DFT results

r2SCAN with independent particles and HSE06's gap gives W15Te6Se10S14 [Cm] a polarization-dependent absorption edge shift of 0.38 eV, an independent-particle electronic dielectric constant of 12.57, a photovoltaic efficiency limit for an absorber thickness of 500 nm of 7.5 % and an abs. coeff. (589 nm) of 0.96 per μm.

r2SCAN+rVV10 with independent particles and HSE06's gap predicts that Ba4Ag4Si2Te9 [Pbam] has a polarization-dependent absorption edge shift of 0.47 eV, an independent-particle electronic dielectric constant of 8.62, a photovoltaic efficiency limit for an absorber thickness of 500 nm of 15.2 % and an abs. coeff. (589 nm) of 8.12 per μm.

r2SCAN+rVV10 with independent particles and G0W0's gap predicts that Na$_2$MgSnTe$_4$ [I$\bar{4}$2m, tetragonal] has a polarization-dependent absorption edge shift of 0.17 eV, an independent-particle electronic dielectric constant of 7.10, a photovoltaic efficiency limit for an absorber thickness of 30 nm of 3.4 % and an abs. coeff. (589 nm) of 0.07 per μm.

r2SCAN with independent particles and HSE06's gap gives Cs2AuPO4 [C2/m] (gap: HSE06, wavelength: 589, thickness: 500) a polarization-dependent absorption edge shift of 2.26 eV, an abs. coeff. (589 nm) of 0.00 per μm, a photovoltaic efficiency limit for an absorber thickness of 500 nm of 3.4 %, an independent-particle electronic dielectric constant of 3.14 and an Abbe number of 13.7.

r2SCAN with independent particles and HSE06's gap gives C$_{26}$H$_{22}$O$_2$N$_6$S$_{16}$ [P$\bar{1}$, triclinic] (gap: HSE06, wavelength: 589, thickness: 500) a polarization-dependent absorption edge shift of 0.52 eV, an abs. coeff. (589 nm) of 0.14 per μm, a photovoltaic efficiency limit for an absorber thickness of 500 nm of 2.9 % and an independent-particle electronic dielectric constant of 3.80.